{"compound": "ErGa6", "space_group": "P4/nbm", "method": "r2SCAN", "electron-phonon interaction constant λ_el-ph": 0.58, "proportion of the total e-ph coupling strength λ carried by the three lowest-lying branches [%]": 28, "superconducting T_c without 4f moments [K]": 1.1, "anisotropic-gap critical temperature with the 4f electrons treated as non-magnetic [K]": 2.1, "McMillan T_c neglecting 4f magnetic moments [K]": 1.3, "Allen–Dynes T_c neglecting 4f magnetic moments [K]": 1.3}
{"compound": "SrAg5", "space_group": "P6/mmm", "method": "r2SCAN", "electron-phonon interaction constant λ_el-ph": 0.29, "proportion of the total e-ph coupling strength λ carried by the three lowest-lying branches [%]": 32, "T_c [K]": 0.00, "T_c^aniso [K]": 0.00, "phonon-enhanced Sommerfeld coefficient [mJ/(K² mol of formula units)]": 6.5, "D(E_F) including both spins [per eV per atom]": 0.36}
{"compound": "Zr5Al2C3", "space_group": "R-3m", "method": "r2SCAN", "electron-phonon interaction constant λ_el-ph": 0.35, "proportion of the total e-ph coupling strength λ carried by the three lowest-lying branches [%]": 48, "T_c [K]": 0.00, "T_c^aniso [K]": 0.65, "phonon-enhanced Sommerfeld coefficient [mJ/(K² mol of formula units)]": 8.5, "D(E_F) including both spins [per eV per atom]": 0.27}
{"compound": "1T-SiTe2", "space_group": "P-3m1", "method": "PBEsol with spin–orbit coupling", "electron-phonon interaction constant λ_el-ph": 0.78, "proportion of the total e-ph coupling strength λ carried by the three lowest-lying branches [%]": 62, "T_c [K]": 3.1, "T_c^aniso [K]": 3.2, "T_c^McMillan [K]": 3.5, "T_c^AD [K]": 3.7}